DFT results

formula  space group  theory  result
Ba2CdTeO6  R-3  DFT-PBE  conventional cell volume (hexagonal axes) 455.7 Å³; number of formula units Z 3
TiIn  P4/mmm  DFT-PBE  conventional cell volume 38.78 Å³; number of atoms in the cell 2
GaAl2P3  I-4m2  GFN1-xTB (tight binding)  unit cell volume 261.2 Å³; number of atoms in the cell 12; volume per atom 21.77 Å³
NbRu3  P63/mmc  DFT-PBEsol  conventional cell volume (Z = 2) 114.4 Å³
WSiC2  P3m1  DFT-PBE  cell volume V (Z = 3) 141.8 Å³
NaSrSeCl  R3m  DFT-PBEsol  cell volume V (hexagonal axes, Z = 3) 329.5 Å³; volume per atom 27.46 Å³
Cs6AuBr3F2  C2/m  r2SCAN+rVV10  unit cell volume 923.3 Å³; number of atoms in the cell 24
Ag2HgGeSe2Te2  P1  PET-OMAD-S (machine-learned potential)  conventional cell volume 446.7 Å³; number of atoms in the cell 16
PdS6Br2  P-1  r2SCAN+rVV10  unit cell volume 212.7 Å³; number of formula units Z 1
YSc2Al2N5  I4/mmm  SOGGA11  unit-cell volume (Z = 2) 221.2 Å³
ZnAl2SeTe3  P1  HSEsol  unit-cell volume 198.1 Å³; number of atoms in the cell 7
3C-silver  -  DFT (LDA)  unit cell volume (4 atoms) 64.03 Å³